Simulation summary

At the r²SCAN level, Pd5Si2F2 [P21] shows a net moment of 0.00 μB per formula unit.

According to HSE06, In3AlAs4 [P-43m, #215] has a net magnetic moment of 0.00 μB/formula unit.

According to r²SCAN, Li2IrIn [F-43m, #216] has a magnetic moment of 0.00 μB/formula unit.

At the PBE level, Cr2HfTiN4 [P2/m, #10] (remark: another spin order may be lower) shows a total spin moment of 4.09 μB/formula unit.

According to r2SCAN+rVV10, FrLaMnSe3 [Cmcm, #63] has a total magnetic moment of 0.00 μB per formula unit.

At the r2SCAN+U level, PbV2(P2O7)2 [P-1, #2] shows a magnetic moment per formula unit of 4.00 μB.

At the r2SCAN+rVV10 level, MgAl2Te4 [I-4, #82] shows a net moment of 0.00 μB per formula unit.

According to r²SCAN, Cr2Ni9Sn [P4/mmm, #123] has a magnetic moment per formula unit of 4.26 μB.

According to PBE, PdNi [R-3m, #166] has a total spin moment of 1.07 μB per formula unit.

At the r2SCAN+rVV10 level, TcGa2Ge [Cmce, #64] shows a total magnetic moment of 0.00 μB/formula unit.

According to r²SCAN, Ba2LaPdO6 [Fm-3m, #225] has a magnetic moment per formula unit of 1.0 μB.

At the r²SCAN level, CaTiO [P-3m1, #164] shows a net magnetic moment of 0.00 μB/formula unit.

At the r2SCAN+rVV10 level, TlTaNiS3 [Cmcm] shows a total spin moment of 0.00 μB/formula unit.

According to r²SCAN, TbNi3CuSn [R3m, #160] (remark: 4f moments left out; the magnetic order is undecided) has a net magnetic moment of 0.29 μB per formula unit.

According to r2SCAN+rVV10, BaAgO2Cl [Fmmm] has a net magnetic moment of 0.00 μB per formula unit.

According to r2SCAN+rVV10, CsCl [P-6m2, #187] has a total magnetic moment per formula unit of 0.00 μB.